First-principles data

[r²SCAN] Ba2IrO4 (No. 139), substitutional F impurity at the O site (next to 1 Ir), sublattice concentration 1/20: lattice parameter along the a axis = 4.024 Å, c lattice constant = 13.38 Å, mean shortest interatomic distance from the doping site = 2.269 Å, lattice volume change on a per-atom basis = 0.848 %
[r²SCAN] LaCuGe3 (Cmmm): Re(ε) at 633 nm = -2.8, imaginary dielectric function ε2(633 nm) = 16
[r²SCAN] ZnPd2PtO6 (Cmmm), at 600 K: a-axis lattice thermal conductivity of a single 100 nm grain = 4.8 W/m-K, lattice contribution to the thermal conductivity along b within one grain of size 100 nm = 4.6 W/m-K, single-grain lattice thermal conductivity κl (c axis, 100 nm grain) = 6.5 W/m-K
[MS1] ZrFe4Pd (No. 216): calculated Eg = 0.0 eV